Hg1 Mg1 Te5 Zn3 (space group R3m); PBE; unit cell volume (hexagonal axes): 957.4 Å³; number of formula units Z: 3; volume per atom: 31.91 Å³
Sc4NO3 (space group Pm-3m); optB86b-vdW; unit-cell volume (Z = 1): 88.26 Å³
Eu1 Na1 Zn2 (space group P4/mmm); PBE (remark: not the ground state); unit cell volume (4 atoms): 100.5 Å³
K11 O16 P4 Rb3 Se3 (space group P1); r2SCAN; conventional cell volume: 698.6 Å³; number of formula units Z: 1; volume per atom: 18.88 Å³